Calculated properties

According to r2SCAN, HgMn₆Se₇ (I-4m2) has a volume of the conventional unit cell (Z = 2) of 739.7 Å³.
At the PBEsol level, Ge (C2/m) shows a volume of the conventional unit cell (12 atoms) of 295.2 Å³ and a volume per atom of 24.60 Å³.